{"formula": "2H-CuAlO2", "sg": "P63/mmc", "xc": "r2SCAN", "compliances at 0 K (S11 + S12) [1/TPa]": 2.75, "compliances at 0 K (S13) [1/TPa]": -0.41, "compliances at 0 K (S33) [1/TPa]": 1.85}
{"formula": "AlCo4Fe3", "sg": "P4/mmm, No. 123", "xc": "r2SCAN", "compliances at 0 K (S11 + S12) [1/TPa]": 3.09, "compliances at 0 K (S13) [1/TPa]": -1.44, "compliances at 0 K (S33) [1/TPa]": 4.62}